DFT results

Ca2Pt4AgSn3 (P-4m2, #115)
functional: r²SCAN
volume: 21.5 Å³/atom

NbVRh2Pt2Zn2 (C222, #21)
functional: r²SCAN
lowest optical phonon at the zone centre (negative if imaginary): 91.30 cm⁻¹

Sc8Co2Bi (C2/m)
functional: r²SCAN
net magnetic moment: 0.00 μB/atom

RuCoAl (Cmcm, #63)
functional: optB88-vdW
density of states within about 0.2 eV of the Fermi level: 1.053 states/eV per atom
spin polarisation near the Fermi level: -31.44 %
largest spin moment on one atom: 1.535 μB

Th3NbN6 (Cmc21, #36)
functional: HSE06
sizes of the largest moments within atomic spheres (N): 0.34 μB

MgZn2S2Se (I-4m2, #119)
functional: LDA
remark: without LO-TO splitting
highest zone-center phonon frequency: 378 cm-1

HfTiCrC3 (P-6m2, #187)
functional: r²SCAN
net magnetic moment: 0.00 μB/atom

beta-PtO2, at T = 600 K
functional: r²SCAN
frequency below which heat is carried (50%): 133 cm-1
frequency below which heat is carried (90%): 213 cm-1